Simulation summary

| Formula | Space group | Functional | Electronic part of the relative permittivity (ε_el) | Optical refractive index | Double refraction | sub-gap reflectivity R | Clamped-ion polarisability [Å³ per formula unit] |
|---|---|---|---|---|---|---|---|
| CoB2S4O16 | P21/c | HSE06 | 2.46 | 1.57 | 0.036 | 0.049 | 21.2 |